DFT results

According to r²SCAN, Lu3BiSn4O14 in R-3m has a cell volume V (hexagonal axes) of 838.9 Å³ and a number of atoms in the cell of 66.
At the r2SCAN+U level, BaNiIrO$_6$ in P312, #149 shows a volume of the unit cell of 127.6 Å³ and a number of atoms in the cell of 9.
According to PET-OMAD-S+D3(BJ) (machine-learned potential), CoAsO4 in C2/m has a unit-cell volume of 125.1 Å³, a number of formula units Z of 2 and a volume per atom of 10.42 Å³.
According to r²SCAN, TiNi$_5$ in P6$_3$/mmc, #194 has a conventional cell volume of 274.7 Å³ and a number of formula units Z of 4.
According to r²SCAN, Mo3B2 in P4/mbm has a volume of the conventional unit cell (10 atoms) of 113.6 Å³.
According to SevenNet-l3i5 (machine-learned potential), CoNi$_3$Si$_4$ in Pm, #6 has a cell volume of 96.46 Å³ and a number of formula units Z of 1.
According to MACE-MPA-0 (machine-learned potential), Cd$_6$SO$_5$ in R3, #146 has a unit cell volume (hexagonal axes) of 654.0 Å³ and a number of formula units Z of 3.
At the PBEsol level, Ba2HgTe2F2 in P-4m2 shows a unit-cell volume (7 atoms) of 191.2 Å³.
According to r²SCAN, BaPtO3 in Cmcm has a unit cell volume (20 atoms) of 275.5 Å³.
According to r²SCAN, Y$_6$GaTe$_5$ in C2/m, #12 has a cell volume of 697.4 Å³, a number of atoms in the cell of 24 and a volume per atom of 29.06 Å³.
According to r²SCAN, Hf$_2$FeCo$_3$Si$_4$ in P$\bar{4}$m2, #115 has a unit cell volume (Z = 1) of 131.5 Å³.
At the r²SCAN level, Ag$_2$SnSSe$_2$ in Cmc2$_1$, #36 shows a unit cell volume of 638.3 Å³ and a number of formula units Z of 4.